Simulation summary

Sc6Sb2Te3Se [C2/m] / HSE06 / calculated bandgap energy: 0.00 eV
Cu2Ag3Au8 [P2/m] / r²SCAN / V_zz at the Cu nucleus: -0.58 ×10²¹ V/m² / asymmetry parameter η of the Cu EFG tensor: 0.99 / Cu quadrupolar coupling constant C_Q (absolute value): 3.09 MHz / highest pure quadrupole resonance frequency of copper: 1.78 MHz
BiSb (bismuth antimonide) [#10] / r2SCAN+rVV10 / imaginary part of the interband dielectric function at 3 eV: 11 / imaginary part of the interband dielectric function at 5 eV: 4.1
IMo3Se3 [#148] / r²SCAN / V_zz at the Mo nucleus: 3.02 ×10²¹ V/m² / asymmetry parameter η of the Mo EFG tensor: 0.36 / Mo quadrupolar coupling constant C_Q (absolute value): 1.60 MHz / highest pure quadrupole resonance frequency of molybdenum: 0.470 MHz / V_zz at the Se nucleus: 6.26 ×10²¹ V/m² / asymmetry parameter η of the Se EFG tensor: 0.90
Ta2RhGa3 intermetallic [#194] / r²SCAN / Ta-5d N(E_F) per eV per Ta atom: 0.87 / Rh-4d N(E_F) per eV per Rh atom: 0.76 / Ga-4s N(E_F) per eV per Ga atom: 0.011 / Ga-4p N(E_F) per eV per Ga atom: 0.12
Mg4Pd3 intermetallic [#148] / r²SCAN / formation energy: -0.62 eV atom⁻¹
C14H12BrF3O2 [#4] / r2SCAN+rVV10 / electron density-of-states effective mass: 6.2 mₑ / N_c at 300 K: 3.9e+20 cm⁻³ / energy of the next conduction band above the lowest one: 0.03 eV / hole effective mass m_p*: 36 mₑ / hole density-of-states effective mass: 20 mₑ / effective DOS N_v (T = 300 K): 2.3e+21 cm⁻³
Ca3GeO [Pnma] / r²SCAN / Fröhlich coupling constant α for electrons: 0.369 / electron-polaron binding energy E_b: 11 meV / Fröhlich polaron coupling constant for holes: 0.375 / hole polaron binding energy: 11 meV